compound & space group & case & theory & result \\
\hline
Zr$_4$CN$_3$ & R$\bar{3}$m, rhombohedral & wavelength: 800, thickness: 10 & PBEsol & plasma energy (minimum over polarisation directions) 6.12 eV; middle principal plasma frequency normalised by the highest 1; reflectance at 800 nm 93 %; localized surface plasmon resonance quality factor −ε$_1$/ε$_2$ at 800 nm 6.28; color coordinate L* 77; a* 13 \\
LiZnAl & Imma, orthorhombic & wavelength: 200, thickness: 10 & r²SCAN & plasma energy (minimum over polarisation directions) 5.18 eV; middle principal plasma frequency normalised by the highest 0.98; reflectance at 200 nm 67 %; localized surface plasmon resonance quality factor −ε$_1$/ε$_2$ at 200 nm 1.83; color coordinate L* 90; a* -2 \\
CaPdP & P6$_3$/mmc, hexagonal & wavelength: 620, thickness: 10 & r²SCAN & plasma energy (minimum over polarisation directions) 1.54 eV; spectral width of the transparent region above the lowest plasmon frequency 0.00 eV; reflectance at 620 nm 46 %; localized surface plasmon resonance quality factor −ε$_1$/ε$_2$ at 620 nm 0.00; color coordinate L* 75; a* -6 \\
HfGeSe & P4/nmm & wavelength: 633, thickness: 10 & r²SCAN & plasma energy (minimum over polarisation directions) 1.10 eV; reflectance at 633 nm 39 %; localized surface plasmon resonance quality factor −ε$_1$/ε$_2$ at 633 nm 0.00; color coordinate L* 70; a* -2; CIELAB yellow-blue coordinate b* -2 \\
TaRh$_2$B$_2$ & P3$_1$, trigonal & wavelength: 633, thickness: 10 & r²SCAN & plasma energy (minimum over polarisation directions) 1.64 eV; reflectance at 633 nm 54 %; localized surface plasmon resonance quality factor −ε$_1$/ε$_2$ at 633 nm 0.00; color coordinate L* 79; a* -1; CIELAB yellow-blue coordinate b* -1 \\
YNiBeSi & Cmcm & wavelength: 633, thickness: 10 & PBEsol & plasma energy (minimum over polarisation directions) 2.74 eV; reflectance at 633 nm 54 %; localized surface plasmon resonance quality factor −ε$_1$/ε$_2$ at 633 nm 0.00; color coordinate L* 78; a* 0.00; CIELAB yellow-blue coordinate b* 5 \\
Li$_9$Pb$_7$ & P4/mmm, tetragonal & wavelength: 633, thickness: 10 & r²SCAN & plasma energy (minimum over polarisation directions) 3.79 eV; reflectance at 633 nm 89 %; localized surface plasmon resonance quality factor −ε$_1$/ε$_2$ at 633 nm 2.05; color coordinate L* 95; a* -1; CIELAB yellow-blue coordinate b* 5 \\
Li$_2$Sb & P$\bar{6}$2m, hexagonal & wavelength: 555, thickness: 10 & PBEsol & plasma energy (minimum over polarisation directions) 0.84 eV; middle principal plasma frequency normalised by the highest 0.10; reflectance at 555 nm 47 %; localized surface plasmon resonance quality factor −ε$_1$/ε$_2$ at 555 nm 0.00; color coordinate L* 73; a* -2 \\
TlCu$_2$Te$_2$ & I4/mmm, tetragonal & - & r²SCAN+rVV10 & plasma energy (minimum over polarisation directions) 1.93 eV; solar absorption efficiency of a flat surface 57 %; localized surface plasmon resonance quality factor −ε$_1$/ε$_2$ at 633 nm 0.00; reflectance at 633 nm 28 %; visible light transmittance of a film 10 nm thick 44 %; polarised reflectance contrast ΔR at 633 nm 19 points \\
Ca$_2$Pt$_2$Al & C2/c, monoclinic & wavelength: 633, thickness: 10 & PBEsol & plasma energy (minimum over polarisation directions) 1.98 eV; reflectance at 633 nm 57 %; localized surface plasmon resonance quality factor −ε$_1$/ε$_2$ at 633 nm 0.09; color coordinate L* 79; a* -2; CIELAB yellow-blue coordinate b* 8 \\
NaCa$_3$Cu$_2$O$_6$ & Cm, monoclinic & wavelength: 633, thickness: 10 & PBEsol & plasma energy (minimum over polarisation directions) 0.18 eV; spectral width of the transparent region above the lowest plasmon frequency 0.00 eV; reflectance at 633 nm 26 %; localized surface plasmon resonance quality factor −ε$_1$/ε$_2$ at 633 nm 0.00; color coordinate L* 53; a* 3 \\
Li$_6$Al$_5$H$_5$ & R$\bar{3}$m, rhombohedral & wavelength: 633, thickness: 10 & r²SCAN+rVV10 & plasma energy (minimum over polarisation directions) 0.13 eV; reflectance at 633 nm 79 %; localized surface plasmon resonance quality factor −ε$_1$/ε$_2$ at 633 nm 0.61; color coordinate L* 93; a* -3; CIELAB yellow-blue coordinate b* -3 \\